Simulation summary

* Mg2Hf2Pd in I4/mmm: HSE06 cell volume (10 atoms) 204.7 Å³
* SrCr4O9 in Pmmn: PBE+U unit cell volume 330.1 Å³, number of formula units Z 2
* Ba2CaSnTe4 in P2/m: PBEsol volume of the conventional unit cell 291.3 Å³, number of formula units Z 1
* PdCo2Sn4 in R-3m: PBEsol volume of the unit cell (hexagonal axes) 388.3 Å³, number of atoms in the cell 21
* tantalum diboride in #141: vdW-DF3-opt2 unit cell volume 109.8 Å³, number of atoms in the cell 12
* GaFeO3 in #155: CHGNet 0.3.0 (machine-learned potential) (remark: not the ground state) volume of the conventional unit cell (hexagonal axes, 30 atoms) 309.9 Å³
* hexagonal BaBr2 in P-62m: r2SCAN conventional cell volume (Z = 3) 308.6 Å³
* PtSnSe3 in #12: rev-vdW-DF2 volume of the conventional unit cell (20 atoms) 536.2 Å³
* RaSr2Se3 in #164: r2SCAN unit cell volume 202.6 Å³, number of formula units Z 1
* W2MoSe4Te2 in #156: rev-vdW-DF2 volume of the conventional unit cell 205.3 Å³, number of atoms in the cell 9
* K2Sn2BiAs in #31: HSE06 volume of the unit cell (12 atoms) 423.0 Å³
* HgF2 in Fm-3m: PBE+D3(BJ) volume of the unit cell 174.9 Å³, number of atoms in the cell 12, volume per atom 14.57 Å³